Computed values

Co2UN2 (Pmmn) by r2SCAN meta-GGA → calculated band gap 0.00 eV
ScTaCo2Sb2 (Pmn21), hole carriers by r2SCAN with spin–orbit coupling (remark: The undoped crystal's own electrons and holes change the coefficient by 10 μV/K or more up to 10¹⁹ per cm³ at 900 K, and the second set's often at heavier doping and lower temperature too. Those values hang on the gap, and on giving electrons and holes the same relaxation time. HSE06 gives these bands a gap of 1.21 eV) → Seebeck coefficient S at T = 300 K and doping concentration 1e+18 cm⁻³ 556 μV K⁻¹, Seebeck coefficient S at T = 300 K and doping concentration 1e+19 cm⁻³ 358 μV K⁻¹, Seebeck coefficient S at T = 300 K and doping concentration 1e+20 cm⁻³ 164 μV K⁻¹, Seebeck coefficient S at T = 300 K and doping concentration 1e+21 cm⁻³ 61 μV K⁻¹
Pb4S2SeTe (C2), point defect Pb(Te)⁰, 32-atom cell, from the pure elements by r2SCAN+rVV10 → formation energy 2.45 eV
CuMnS4 (P21/c) by r2SCAN meta-GGA → normalized volume derivative of the magnetic moment, (V/M)(dM/dV) 0.47, bulk modulus 74.6 GPa
BiSbOS2 (P4/nmm) by BEEF-vdW → atomic volume 21.9 Å³ per atom
Ni2Ge on β-Ga2O3(100) by r2SCAN with HSE06 band edges (remark: this method failed its lab check) → φBn 0.37 eV, φBp 3.82 eV
BaSr2CaPd (P4/mmm) by r2SCAN meta-GGA → spontaneous magnetization 0.025 T, DOS spin polarization at EF -44 %
Mn4GeS8 (F222) by r2SCAN shifted to the HSE06 gap → na(589 nm) 3.39, RI at 589 nm (along b) 3.42, refractive index for 589 nm light polarised parallel to the c-axis 2.64
HfB12 (hafnium dodecaboride) (Fm-3m) by Eliashberg theory (on r2SCAN's linear response, with PBEsol's spin-orbit correction) → ξ_clean (r²SCAN, incl. spin-orbit coupling correction, if any) 121 nm, λ × mean-squared phonon energy from r2SCAN (SOC correction included, if any) 1319 meV², ω_log 11.1 meV
Hg2ZnS3 (Cc) by HSE06 hybrid DFT → calculated smallest direct gap 1.20 eV, calculated fundamental gap including spin–orbit effects 1.19 eV
Pd2Au3In3 (P-62m) by r2SCAN meta-GGA → unit-cell edge length a 7.215 Å, unit-cell parameter c 3.272 Å, mass per unit volume 12.93 g/cc, mean NN distance 2.782 Å
N35Ta65 glass by r2SCAN meta-GGA (remark: a learned potential made the glass; some cells are partly ordered; this method failed its lab check) → κ_total at 300 K 3.64 W m⁻¹ K⁻¹, electronic thermal conductivity at 300 K 3.13 W m⁻¹ K⁻¹, lattice thermal conductivity κL at 300 K 0.51 W m⁻¹ K⁻¹
davanite (K2TiSi6O15), hole carriers by r2SCAN with spin–orbit coupling (remark: The holes are so heavy that they may hop rather than move in bands, which the calculation assumes) → maximum S²σ/τ at 300 K 8.7 ×10¹⁰ W/(m K² s), maximum S²σ/τ at 600 K 9.6 ×10¹⁰ W/(m K² s), maximum S²σ/τ at 900 K 9.5 ×10¹⁰ W/(m K² s)
CoIr2 (C2/m) by r2SCAN meta-GGA → atomic volume 13.2 Å³ per atom
fluorite cadmium difluoride by SCAN → formation energy per atom -2.48 eV/atom; vs observed: formation enthalpy = -172.5 kcal/mol
GdScO3 (gadolinium scandium oxide) (Pnma), -1% uniaxial strain along [001] by MACE-MPA-0 (machine-learned potential) → E_strain 0.825 meV per atom, uniaxial tensile stress (negative in compression) -2.060 GPa